HgBeS2 [R3m] by DFT-PBEsol => volume 19.3 Å³/atom